DFT results

* GaInMo2O8 (C2): DFT (PBEsol) total magnetic moment 0.05 μB/formula unit
* Mn4Sb2S7 (P-1): r2SCAN+rVV10 total spin moment 0.00 μB/formula unit
* OSnTi3 (Cmcm): DFT (r2SCAN) magnetic moment 0.00 μB/formula unit
* Cr3LiO8 (C2/m): DFT (r2SCAN) magnetic moment 0.00 μB/formula unit
* C2TiV2 (R-3m): DFT (r2SCAN) magnetic moment 0.00 μB per formula unit
* Cr2Ge2STe3 (R3m): optB88-vdW (remark: another spin order may be lower) total magnetic moment 8.00 μB per formula unit
* O8PbSi2Zr (C2/m): r2SCAN+rVV10 magnetic moment per formula unit 0.00 μB
* Ba2YbSbO6 (Fm-3m): DFT (r2SCAN) (remark: the magnetic order is undecided) net magnetisation 0.00 μB per formula unit
* yttrium oxyiodide (R-3m): HSE06+D3 total magnetic moment 0.00 μB/formula unit
* Ba3HN2O2P (P21/c): DFT (r2SCAN) total magnetic moment 0.00 μB/formula unit
* Al3Ni4 (R-3): DFT (r2SCAN) total magnetic moment 0.00 μB per formula unit
* Cs3Au3P2 (Cmcm): r2SCAN+rVV10 net magnetic moment 0.00 μB per formula unit
* K2Ac3Te4 (P-3m1): r2SCAN+rVV10 total spin moment 0.00 μB/formula unit
* B3NbSc (Cmcm): DFT (r2SCAN) net magnetic moment 0.00 μB per formula unit
* KO9OsSr2Tc2 (I4/mmm): hybrid DFT (HSE06) total magnetic moment per formula unit 0.00 μB
* CoNiZr2 (P21/m): DFT (r2SCAN) magnetic moment per formula unit 0.00 μB
* Ca3N8SrTi3V (P21/m): DFT (r2SCAN) total spin moment 0.00 μB/formula unit
* InRhRuSb4 (Cc): r2SCAN+rVV10 total spin moment 0.00 μB per formula unit
* Heusler Co2GaTi: DFT (r2SCAN) magnetic moment 1.02 μB/formula unit
* pyrochlore lead pyrotantalate (Fd-3m): hybrid DFT (HSE06) net magnetic moment 0.00 μB per formula unit
* CoMnPbZr (F-43m): hybrid DFT (HSE06) (remark: not the ground state; doubtful: the cells may be in different spin or electronic states, so their differences needn't come from the stated change) net magnetic moment 4.57 μB/formula unit
* Ca4Fe8MgO17 (P1): r2SCAN+U+rVV10 (remark: the magnetic order is undecided) total magnetic moment per formula unit 10.00 μB
* AgC4Na3 (R-3m): DFT (r2SCAN) magnetic moment per formula unit 0.00 μB
* O12Ta4TiV (Cm): hybrid DFT (HSE06) (remark: another spin order may be lower) net magnetisation 4.99 μB per formula unit
* CCrNNb (R3m): PBE+D2 (remark: another spin order may be lower) total spin moment 1.90 μB/formula unit
* Cu2ZnSiSe3S (Pc): hybrid DFT (HSE06) total spin moment 0.00 μB/formula unit
* PtSnSr (Pnma): r2SCAN+rVV10 net magnetic moment 0.00 μB/formula unit
* Fe3SiW2 (P63/mmc): DFT (r2SCAN) net magnetic moment 7.35 μB per formula unit
* pyrite-type palladium disulfide: DFT (r2SCAN) net moment per formula unit 0.00 μB
* In3Se2S (Pnnm): r2SCAN+rVV10 magnetic moment 0.00 μB/formula unit
* NiSi3V (Cmmm): PBEsol+SOC (remark: another spin order may be lower) magnetic moment 1.24 μB per formula unit
* Ge2HfZr2 (P4/mbm): r2SCAN+rVV10 total spin moment 0.00 μB per formula unit